DFT results

With r2SCAN meta-GGA, we obtain for ScPd5Cu2 in Pbam an unsigned quadrupole coupling constant (QCC) of Cu of 8.28 MHz and a highest zero-field quadrupole resonance frequency of the Cu nuclei of 4.36 MHz.
Calculations on CdGa2S4 (cadmium gallium sulfide) in I-4 (at the lattice parameters of ZnGa2S4) with B1WC yield a computed Eg^dir of 3.349 eV. As measured, unstrained CdGa2S4 (thiogallate, I-4) has a smallest direct gap of 3.25 eV (300 K, forbidden transition, optical).